formula, space group, theory, result
BaLa2O6Ti, #7, r2SCAN, unit-cell volume (Z = 2) 301.0 Å³; volume per atom 15.05 Å³
LaPd5Sn2, I4/mmm, PBEsol, unit-cell volume (16 atoms) 287.3 Å³
AlCTi2 MAX phase, -, BEEF-vdW, unit-cell volume (Z = 2) 111.6 Å³
atokite (Pd3Sn), -, PBEsol, unit-cell volume (4 atoms) 62.79 Å³
SrAlSiH, P3m1, r2SCAN, unit-cell volume (4 atoms) 76.40 Å³
MgMo2Ni2Rh, I4mm, r2SCAN, unit-cell volume (24 atoms) 327.3 Å³; volume per atom 13.64 Å³
BP (boron phosphide), #42, LDA, unit-cell volume (8 atoms) 127.1 Å³; volume per atom 15.89 Å³
Li3MoO3F3, R3, PBEsol0, unit-cell volume (hexagonal axes) 298.5 Å³; number of formula units Z 3
CaAg2O4, I41/a, r²SCAN+rVV10, unit-cell volume 349.4 Å³; number of formula units Z 4
NbCo, Pmma, r²SCAN+rVV10, unit-cell volume 55.18 Å³; number of atoms in the cell 4
Ga4ScZr, #44, r2SCAN, unit-cell volume (Z = 2) 210.2 Å³; volume per atom 17.52 Å³
Al3InN2PAs, P1, CHGNet 0.3.0 (machine-learned potential), unit-cell volume (Z = 1) 135.3 Å³